DFT results

When rhombohedral La6SeSO6 [R3, #146] is calculated with r2SCAN, the unit cell volume (hexagonal axes, 42 atoms) is 901.1 Å³.
When cubic IrInSn [F-43m, #216] is calculated with r2SCAN+rVV10, the unit cell volume (12 atoms) is 253.2 Å³ and the volume per atom is 21.10 Å³.